Calculated properties

- MgCd3Hg2Te6 (P3m1), +2.4% uniaxial strain along [1-100]: hybrid DFT (HSE06) calculated minimum direct energy gap 0.789 eV
- Li₂Ba₂SbAs (P6̄m2, no. 187), oxygen incorporated on the antimony sublattice (O(Sb)), at the allowed chemical potentials that minimize its formation energy: r2SCAN+rVV10 with HSE06 band edges ΔH_f (E_F = E_VBM + E_g/2) 1.53 eV
- LiCl·H2O (Cmcm), electrons: r2SCAN+SOC (PF/τ)_max (300 K) 2.9 ×10¹⁰ W/(m K² s), (PF/τ)_max (600 K) 8.0 ×10¹⁰ W/(m K² s), (PF/τ)_max (900 K) 14 ×10¹⁰ W/(m K² s)
- TlCo₂CrCl₈ (R3̄, no. 148): hybrid DFT (HSE06) calculated lowest direct bandgap 2.97 eV, calculated electronic band gap E_g with SOC included 2.90 eV